First-principles data

SrYGa₂ [P4/mmm, No. 123]
functional: DFT-r2SCAN
field gradient Vzz (Sr): -2.62 ×10²¹ V/m²
field gradient's asymmetry (Sr): 0.00
quadrupole coupling size (Sr): 19.3 MHz
highest NQR line (Sr): 3.22 MHz
field gradient Vzz (Y): 7.52 ×10²¹ V/m²
field gradient's asymmetry (Y): 0.00